Simulation summary

crystal	symmetry	method	valence-band spin splitting [meV]	linear-in-k valence-band spin-splitting parameter [eV Å]	spin splitting of the conduction band [meV]	spin-splitting coefficient αCB [eV Å]
F₆PtZn	R3̄	r²SCAN + spin-orbit coupling	0.00	0.00	0.00	0.00